compound, space group, theory, result
Li2CdGeS4, Pmn21, r2SCAN, conventional cell volume (16 atoms) 341.1 Å³
MgSc7, #187, PET-OMat-S (machine-learned potential), unit cell volume (Z = 1) 195.7 Å³
Mg2NiO3, #164, rigid-ion Morse (force field), unit cell volume 56.48 Å³; number of atoms in the cell 6; volume per atom 9.413 Å³
Rb3Cu5Se5, #63, r²SCAN+rVV10, unit cell volume (Z = 4) 1523 Å³; volume per atom 29.28 Å³